DFT results

rock-salt barium monosulfide (Fm3̄m), (111) biaxial strain, ε = +1.5% | GLLB-SC | electron effective mass 0.47 m_e
ordered CdHf₀.₅Ti₀.₅O₃ (R3) | PBEsol | electron effective mass 0.44 m_e
lonsdaleite elemental silicon, 4 GPa | PBEsol (remark: doubtful: the gap is so narrow that the bands may be inverted) | electron effective mass 0.26 m_e [experiment: Si (phase not stated) at ambient pressure: electron mass 0.19 m_e (light electrons (smaller of two masses))]
zircon-type ZrSiO₄ | PBEsol (remark: doubtful) | electron effective mass 7.58 m_e
Y₂InN₃ (P3̄m1), lattice parameters set to Sc₂InN₃ values | PBE | electron effective mass 0.39 m_e
ordered InSe₀.₇₅S₀.₂₅ (Cm) | PBE+D3(BJ) | electron effective mass 0.08 m_e
2H-stannic sulfide (P3̄m1) | r2SCAN+D3(BJ) | electron effective mass 0.43 m_e
hexagonal trisodium antimonide | revPBE | electron effective mass 0.08 m_e
Cs₂Sn₂O₃ (R3̄m) | r2SCAN | electron effective mass 0.42 m_e
rutile magnesium difluoride, uniaxial [001] strain of +2% | LAK | electron effective mass 0.52 m_e
Cu₂Hg₂AsI₃ (P4̄m2) | r2SCAN | electron effective mass 0.07 m_e
VFeBi (F-43m) | PBEsol | electron effective mass 0.57 m_e